DFT results

Calculations on C6H8I2N2Ni (P2/c, no. 13) with rVV10 yield a unit-cell volume (38 atoms) of 521.3 Å³.

With r2SCAN+rVV10, we obtain for Cs3SeS2 (P2/m, no. 10) a unit-cell volume (Z = 2) of 418.3 Å³ and a volume per atom of 34.86 Å³.

Calculations on TaPd2 (Cmcm, no. 63) with PBEsol yield a unit-cell volume of 186.1 Å³ and a number of formula units Z of 4.

Calculations on SrLa3In4 (P4/mmm, no. 123) with r²SCAN yield a unit-cell volume of 251.9 Å³ and a number of atoms in the cell of 8.

Calculations on hcp Nb (P63/mmc) with PBE yield a unit-cell volume (2 atoms) of 37.74 Å³ and a volume per atom of 18.87 Å³.

Calculations on Pb2CdSnTe4 (R-3m, no. 166) with PET-OMat-S (machine-learned potential) yield a unit-cell volume (hexagonal axes) of 794.6 Å³ and a number of formula units Z of 3.

With MACE-MPA-0 (machine-learned potential), we obtain for Ta3W3Mo (R3m, no. 160) a unit-cell volume (hexagonal axes, Z = 3) of 353.7 Å³.

With r²SCAN, we obtain for Li2SiTeS2 (Cmc2_1, no. 36) a unit-cell volume (24 atoms) of 546.0 Å³.

Calculations on Ag2InGaPo4 (I-4, no. 82) with HSE06+D3 yield a unit-cell volume of 540.2 Å³, a number of atoms in the cell of 16 and a volume per atom of 33.76 Å³.

With PBE+D3(BJ), we obtain for WMoSe4 (P-6m2) a unit-cell volume of 118.4 Å³ and a number of formula units Z of 1.

With MACE-MPA-0 (machine-learned potential), we obtain for SrB2PbS6 (R-3, no. 148) a unit-cell volume (hexagonal axes) of 733.4 Å³ and a number of atoms in the cell of 30.

Calculations on K2TaBr6 (Fm-3m) with WC yield a unit-cell volume of 1094 Å³ and a number of formula units Z of 4.

Calculations on KAu4Ga6 (I4/mmm) with r²SCAN yield a unit-cell volume (Z = 2) of 449.9 Å³ and a volume per atom of 20.45 Å³.

With r²SCAN, we obtain for Sr3In2SnGe (Imm2) a unit-cell volume (14 atoms) of 454.6 Å³.

Calculations on Li2CrO2 (P-3m1, no. 164) with MACE-MPA-0 (machine-learned potential) yield a unit-cell volume of 47.80 Å³ and a number of atoms in the cell of 5.

With r2SCAN+U, we obtain for MnScO3 (R3, no. 146) a unit-cell volume (hexagonal axes) of 328.5 Å³ and a number of formula units Z of 6.

Calculations on MgAl2S4 (magnesium thioaluminate) (R-3m, no. 166) with rev-vdW-DF2 yield a unit-cell volume (hexagonal axes) of 432.4 Å³ and a number of formula units Z of 3.

With r²SCAN, we obtain for Pd5Sb (C2/m) a unit-cell volume (12 atoms) of 188.3 Å³.

Calculations on Ba2GeO4 (barium orthogermanate) (P2_1/c, no. 14) with SevenNet-0 (machine-learned potential) yield a unit-cell volume of 499.8 Å³ and a number of atoms in the cell of 28.

With PBEsol, we obtain for Ti3Ir2PdZnIn2 (Amm2, no. 38) a unit-cell volume of 289.5 Å³ and a number of formula units Z of 2.

With PET-OMAD-S (machine-learned potential), we obtain for K3NaAg8S6 (Cm) a unit-cell volume (36 atoms) of 775.7 Å³ and a volume per atom of 21.55 Å³.

Calculations on C18H17N3OS (P-1, no. 2) with r2SCAN+rVV10 yield a unit-cell volume of 740.8 Å³ and a number of atoms in the cell of 80.

With r²SCAN, we obtain for Pb3Ge11 (R3m, no. 160) a unit-cell volume (hexagonal axes) of 1118 Å³, a number of formula units Z of 3 and a volume per atom of 26.62 Å³.

Calculations on CdGe2O5 (P-1, no. 2) with r²SCAN yield a unit-cell volume (Z = 2) of 179.8 Å³.